Ba₂Cu₂AlF₁₁ (P3₂) / r²SCAN / volume 13.6 Å³ per atom
BaSnGe₃O₉ (P6̄c2) / r²SCAN / largest Pockels coefficient 0.80 pm/V / largest n3r 4.22 pm/V / largest n3r over the permittivity along the field 0.53 pm/V
interface between ScPd and GaN(101̄0) / r2SCAN with HSE06 band edges (remark: this method failed its lab check) / electron barrier 0.58 eV / hole barrier 2.57 eV
CuCrRhSe₄ (Imma) / r²SCAN / nearest neighbours (Cu–Se) 2.37 Å / nearest neighbours (Rh–Se) 2.50 Å / nearest neighbours (Cr–Se) 2.51 Å
YbTaO4 (C2/c) / r²SCAN / electron density of states mass 13 m_e / effective density of conduction states at 300 K 1.2e+21 per cm³ / distance to the next conduction band of its spin 0.00 eV / distance to the conduction bottom of the other spin 3.43 eV / hole mass 4.1 m_e / hole density of states mass 2.7 m_e
Rb₃PbF₇ (Cm) / r2SCAN shifted to the HSE06 gap / refractive index at long wavelengths 1.47 / electronic permittivity 2.16 / refractive index at 589 nm 1.48 / birefringence at long wavelengths 0.016 / birefringence at 589 nm 0.019 / Abbe number 53
α-lithamide (I4̄) / r²SCAN / electron effective mass 0.57 electron masses
Ti₁₀CSb₆ (P3̄1m) / r²SCAN / nearest neighbours (Ti–C) 2.18 Å / nearest neighbours (Ti–Ti) 2.71 Å / nearest neighbours (Ti–Sb) 2.75 Å
Heusler TiCu₂Al, biaxially strained by +1.6% in the (001) plane / HSE / lowest optical phonon at the zone centre (negative if imaginary) 143.4 cm⁻¹
Ba₃Pd₄Sn₄ (Immm) / r²SCAN / elastic constant (C11) 102 GPa / elastic constant (C12) 34.7 GPa / elastic constant (C13) 56.4 GPa / elastic constant (C22) 75.7 GPa / elastic constant (C23) 45.3 GPa / elastic constant (C33) 93.6 GPa
ScZrN2 (P4/mmm) / GGA-PBEsol / calculated band gap 0.00 eV
Ti₇TaN₈ (Fm3̄m) / r²SCAN / states at the Fermi level 0.39 per eV per atom
zinc-blende gallium monoarsenide (F4̄3m), H interstitial paired with an In-for-Ga substitution / r²SCAN / binding energy (positive if they attract) (In_Ga(0) + H_i(+1) → In_Ga–H_i(+1)) -0.03 eV / binding energy (positive if they attract) (In_Ga(0) + H_i(-1) → In_Ga–H_i(-1)) 0.04 eV
CoRh2O4 (Fd-3m) / r2SCAN+U and HSE06 / highest polar longitudinal frequency 646 cm-1
YbRh(CO₃)₂ (P1̄) / r²SCAN / states at Fermi level with spin-orbit coupling 0.59 per eV per atom
Hf₄WCr (P4/mmm) / GGA-PBEsol / volume 18.6 Å³ per atom
cubic BAs(110)/tetragonal AlInAs₂(112) [zincblende (110)] stack / r2SCAN+rVV10 / work of separation 1.39 J/m² / shortest distance across 2.06 Å / interface dipole 0.690 eV
Sr3In2As4 (Pnnm), at 600 K / r2SCAN+rVV10 / frequency below which heat is carried in 100 nm grains (50%) 47 cm-1 / frequency below which heat is carried in 100 nm grains (90%) 123 cm-1
RaScAtO₆ (P312) / r²SCAN / formation energy -1.91 eV per atom
cubic HfN(100)/orthorhombic Si₂CN₄(100) stack / r2SCAN+rVV10 (remark: this method failed a lab check: work of separation) / work of separation 1.93 J/m²
Cu₂HgSiTe₃S (Cm), temperature: 300, mass of: Si, mass: 72.6 / Boltzmann equation in r2SCAN+rVV10, with Si's mass set to 72.6 / mean lattice thermal conductivity at 300 K by the Boltzmann equation in r2SCAN, with one element's mass changed 1.30 W/(m K) / lattice thermal conductivity in its best direction at 300 K by the Boltzmann equation in r2SCAN, with one element's mass changed 1.49 W/(m K) / lattice thermal conductivity in its worst direction at 300 K by the Boltzmann equation in r2SCAN, with one element's mass changed 1.08 W/(m K) / ratio of the best direction's lattice thermal conductivity to the worst's at 300 K by the Boltzmann equation in r2SCAN, with one element's mass changed 1.38 / mean lattice thermal conductivity with one isotope of each element at 300 K by the Boltzmann equation in r2SCAN, with one element's mass changed 1.31 W/(m K) / mean width of the phonons, as a share of their frequency, at 300 K by the Boltzmann equation in r2SCAN, with one element's mass changed 3.41 %
Cu₃Mo₂O₁₀ (P2₁/c) / r²SCAN / electrons per atom (filled shells, Cu 3d) 9.0 / band centre from the valence band top (filled shells, Cu 3d) -2.79 eV / electrons per atom (filled shells, Mo 4d) 3.4 / band centre from the valence band top (filled shells, Mo 4d) -4.69 eV / electrons per atom (filled shells, O 2p) 4.8 / band centre from the valence band top (filled shells, O 2p) -3.31 eV
CaBeO2 (P212121) / r²SCAN / volume 10.1 Å³ per atom
IrZnGe (P4/nmm) / r²SCAN / field gradient Vzz (Zn) -6.15 ×10²¹ V/m² / field gradient's asymmetry (Zn) 0.00 / quadrupole coupling size (Zn) 18.1 MHz / highest NQR line (Zn) 5.44 MHz / field gradient Vzz (Ge) -10.8 ×10²¹ V/m² / field gradient's asymmetry (Ge) 0.00